Simulation summary

Compound  Symmetry  Theory  Distance between the nearest gold and tin atoms [angstrom]  Distance between the nearest barium and tin atoms [angstrom]
Au3Ba2Sn6  P-62m  r²SCAN  2.75  3.55